First-principles data

Task: estimate the DFT-LDA result for 1:2 ordered perovskite Ba$_3$MgTa$_2$O$_9$.
Answer: unit cell volume 196.6 Å³ and number of atoms in the cell 15

Task: estimate the r2SCAN+U+rVV10 result for LiVCl4 (P-1).
Answer: unit cell volume (Z = 1) 125.2 Å³

Q: What does GGA-PBEsol give for MgPbSn$_2$S$_3$Se (Pm, no. 6)?
A: The unit cell volume is 190.4 Å³, the number of formula units Z is 1 and the volume per atom is 23.79 Å³.

Task: estimate the GGA-PBEsol result for Ga$_2$Al$_2$B$_3$P$_7$ (R3m, no. 160).
Answer: unit cell volume (hexagonal axes, Z = 3) 687.7 Å³

Task: estimate the HSE result for HfVTa$_4$Nb$_4$ (P-1, no. 2).
Answer: unit cell volume (10 atoms) 179.7 Å³

Q: What does GGA-PBEsol give for NaCuCl$_2$ (P3m1, no. 156)?
A: The unit cell volume (4 atoms) is 90.92 Å³.

Task: estimate the GGA-PBEsol result for CeCO (C2/m).
Answer: unit cell volume (Z = 4) 172.2 Å³ and volume per atom 14.35 Å³

Q: What does optB88-vdW give for Nb2Se (P4/nmm)?
A: The unit cell volume (6 atoms) is 119.0 Å³.

Task: estimate the r²SCAN result for Mn$_4$RuGe (Cmmm, no. 65).
Answer: unit cell volume 170.2 Å³, number of atoms in the cell 12 and volume per atom 14.18 Å³

Task: estimate the PET-OMat-S (machine-learned potential) result for MgZn$_3$O$_4$ (Pmm2, no. 25).
Answer: unit cell volume 98.81 Å³ and number of formula units Z 1

Q: What does r2SCAN+D3(BJ) give for BaSr$_2$O$_3$ (P-3m1, no. 164)?
A: The unit cell volume is 109.6 Å³ and the number of atoms in the cell is 6.

Task: estimate the HSE result for Gd15Cu16SbO48 (Cm).
Answer: unit cell volume (160 atoms) 1765 Å³

Q: What does r²SCAN give for simple cubic Sn?
A: The unit cell volume (1 atom) is 28.56 Å³.

Q: What does r²SCAN give for HoAlF6 (Fm-3m)?
A: The unit cell volume is 496.0 Å³ and the number of atoms in the cell is 32.

Task: estimate the r2SCAN+rVV10 result for Cd3TeSeS (P3m1).
Answer: unit cell volume (Z = 1) 175.0 Å³

Task: estimate the SOGGA11 result for InAl$_3$PSb$_3$ (Pmm2, no. 25).
Answer: unit cell volume 226.0 Å³ and number of formula units Z 1

Q: What does PBEsol+D3(BJ) give for HgS (P6$_3$mc, no. 186)?
A: The unit cell volume (8 atoms) is 197.8 Å³ and the volume per atom is 24.73 Å³.

Task: estimate the PET-MAD-S 1.6+D3(BJ) (machine-learned potential) result for SbGaSe2Te (R3m).
Answer: unit cell volume (hexagonal axes, Z = 3) 390.8 Å³ and volume per atom 26.05 Å³

Task: estimate the PET-OMat-S (machine-learned potential) result for Sm2ZnAl (Cmmm).
Answer: unit cell volume 196.4 Å³ and number of formula units Z 2

Task: estimate the GGA-PBEsol result for SnAlSe (P4/nmm, no. 129).
Answer: unit cell volume (6 atoms) 139.0 Å³ and volume per atom 23.16 Å³

Q: What does r2SCAN+rVV10 give for Ca$_4$NS (P2/m, no. 10)?
A: The unit cell volume is 160.7 Å³ and the number of atoms in the cell is 6.

Task: estimate the PET-MAD-S 1.6 (machine-learned potential) result for FrCsAgScCl$_6$ (F-43m, no. 216).
Answer: unit cell volume (40 atoms) 1153 Å³

Task: estimate the MACE-MPA-0 (machine-learned potential) result for TiOF$_2$ (P4/mmm, no. 123).
Answer: unit cell volume (4 atoms) 58.06 Å³ and volume per atom 14.52 Å³

Q: What does SevenNet-0 (machine-learned potential) give for PbZrO$_3$ (P4mm, no. 99)?
A: The unit cell volume (5 atoms) is 76.13 Å³.